Calculated properties

Within DFT (r2SCAN), CuTaS3 (Pnma) is found to have a quadrupole coupling size (Ta) of 774 MHz and a highest NQR line (Ta) of 163 MHz.